formula	space group	system	theory	remark	result
cubic CaF<sub>2</sub>(111)/cubic Fe(111)	-	-	r2SCAN+rVV10	this method missed its lab check	bulk-crystal DC dielectric constant of the film material in the thickness direction 7.05; clamped-ion bulk permittivity of the film material in the film thickness direction 2.20
LiTl<sub>3</sub>Te<sub>2</sub>	Ibam	-	r2SCAN+rVV10	-	computed min. direct gap 0.33 eV; computed SOC-corrected band gap 0.00 eV
antifluorite K<sub>2</sub>O	-	-	DFT (PBEsol)	-	bulk modulus 31 GPa
NaSrSb	F-43m	-	PET-MAD-S 1.6 (machine-learned potential)	-	softest optical mode frequency at q = 0 (negative if unstable) 129.2 cm⁻¹; directionally averaged lattice thermal conductivity κ<sub>L</sub> at 300 K 3.200 W m-1 K-1; lattice thermal conductivity (κ<sub>xx</sub> + κ<sub>yy</sub> + κ<sub>zz</sub>)/3 at 300 K with one isotope per element 3.208 W m-1 K-1
Ge/Si0.5Ge0.5 on Si(001)	-	-	HSE06 with spin–orbit coupling	-	electron barrier from Ge into Si<sub>0.5</sub>Ge<sub>0.5</sub> -0.215 eV; hole barrier from Ge into Si<sub>0.5</sub>Ge<sub>0.5</sub> 0.541 eV; computed band gap of Ge 0.455 eV; computed band gap of Si<sub>0.5</sub>Ge<sub>0.5</sub> 0.781 eV
Zr<sub>2</sub>Mn<sub>2</sub>Co<sub>2</sub>SnPb	Pmn2<sub>1</sub>	superlattice period 2 + 2	r2SCAN+rVV10	doubtful: the cells may be in different spin or electronic states, so their differences needn't come from the stated change	computed E<sub>gap</sub> 0.00 eV
(100) BaMgPt<sub>2</sub>Al surface	I-4m2	8.6-Å-thick slab	MVS	doubtful	density of states N(E) averaged over approximately E<sub>F</sub> ± 0.2 eV 0.486 states/eV per atom
PdAg<sub>2</sub>Se	Cmcm	-	hybrid DFT (HSE06)	-	computed E<sub>gap</sub> 0.00 eV
stannite-type Cu<sub>2</sub>ZnSnS<sub>4</sub>	-	electrons in the conduction band	r2SCAN with spin–orbit coupling	The undoped crystal's own electrons and holes change the coefficient by 10 μV/K or more up to 10¹⁸ per cm³ at 600 K and up to 10¹⁹ at 900 K, and the second set's often at heavier doping and lower temperature too. Those values hang on the gap, and on giving electrons and holes the same relaxation time. r2SCAN usually makes a gap too narrow. HSE06 gives these bands a gap of 1.16 eV	thermopower S with 1e+18 carriers/cm³ at 600 K -228 μV K⁻¹; thermopower S with 1e+19 carriers/cm³ at 600 K -158 μV K⁻¹; thermopower S with 1e+20 carriers/cm³ at 600 K -92 μV K⁻¹
Ba3Sb4O	P21/c	-	r2SCAN+rVV10	-	elastic stiffness constant C<sub>44</sub> 14.3 GPa; elastic stiffness constant C<sub>55</sub> 17.2 GPa; elastic stiffness constant C<sub>66</sub> 14.7 GPa; elastic stiffness constant C<sub>15</sub> 1.1 GPa; elastic stiffness constant C<sub>25</sub> -0.6 GPa; elastic stiffness constant C<sub>35</sub> 1.5 GPa
MgZn3Sb4	P21	-	DFT (r2SCAN)	-	bulk modulus 51 GPa
beta-ZrSi	Cmcm	at 300 K	DFT (r2SCAN)	-	wavenumber below which vibrational modes carry 50% of the heat current 95 cm⁻¹; wavenumber below which vibrational modes carry 90% of the heat current 159 cm⁻¹